Computed values

We ran r²SCAN+rVV10 on K3TlAs2 [#72] and found that its formation energy relative to the convex hull is 28 meV atom⁻¹, its E_coh is 2.33 eV/atom, its crystal density is 3.87 g/cm3 and its formation enthalpy with spin-orbit coupling is -0.463 eV/atom. When CeBr2Cl [Cmcm] is calculated with r²SCAN+rVV10, the formation energy relative to the convex hull is 19 meV atom⁻¹, the E_coh is 4.51 eV/atom and the crystal density is 4.77 g/cm3. When Sn(OH)Cl [C2/m] is calculated with r²SCAN+rVV10, the formation energy relative to the convex hull is 23 meV atom⁻¹, the E_coh is 3.71 eV/atom, the crystal density is 4.16 g/cm3 and the formation enthalpy with spin-orbit coupling is -1.213 eV/atom. We ran r2SCAN on Np(BH4)3 [#226] and found that its formation energy relative to the convex hull is 0.0 meV atom⁻¹, its E_coh is 3.49 eV/atom, its crystal density is 2.59 g/cm3 and its formation enthalpy with spin-orbit coupling is -0.291 eV/atom. When Li2Cu2NpS4 [#12] is calculated with r2SCAN, the formation energy relative to the convex hull is 6 meV atom⁻¹, the E_coh is 4.23 eV/atom, the crystal density is 5.01 g/cm3 and the formation enthalpy with spin-orbit coupling is -1.213 eV/atom. When CeMnBr6 [#162] is calculated with r²SCAN+U+rVV10, the formation energy relative to the convex hull is 54 meV atom⁻¹ and the crystal density is 4.27 g/cm3. When BaBiO3 (orthorhombic) is measured, the density is 7.88 g/cm³. When monoclinic BaBiO3 [#12] is calculated with r2SCAN, the formation energy relative to the convex hull is 0.0 meV atom⁻¹, the E_coh is 4.56 eV/atom, the crystal density is 7.90 g/cm3 and the formation enthalpy with spin-orbit coupling is -1.897 eV/atom. Measurements on V2O5 (Pmmn) find a cohesive energy of 5.56 eV per atom. Measurements on V2O5 (rhombic, Pmmn) find a density of 3.357 g/cm³ (291 K). We ran r²SCAN+rVV10 on V2O5 [#62] and found that its formation energy relative to the convex hull is 26 meV atom⁻¹, its E_coh is 5.93 eV/atom and its crystal density is 3.49 g/cm3. When CsCdHSe2 [#67] is calculated with r²SCAN+rVV10, the formation energy relative to the convex hull is 57 meV atom⁻¹, the E_coh is 2.74 eV/atom and the crystal density is 5.02 g/cm3. When Rb2NpI4Cl2 [C2/m] is calculated with r²SCAN+rVV10, the formation energy relative to the convex hull is 19 meV atom⁻¹, the E_coh is 3.39 eV/atom, the crystal density is 4.68 g/cm3 and the formation enthalpy with spin-orbit coupling is -1.717 eV/atom. When Rb2RuBr4Cl2 [#12] is calculated with r²SCAN+rVV10, the formation energy relative to the convex hull is 33 meV atom⁻¹, the E_coh is 3.15 eV/atom and the crystal density is 4.14 g/cm3. When Ba3HfNb4O15 [#100] is calculated with r2SCAN, the formation energy relative to the convex hull is 25 meV atom⁻¹, the E_coh is 6.73 eV/atom, the crystal density is 6.14 g/cm3 and the formation enthalpy with spin-orbit coupling is -3.216 eV/atom.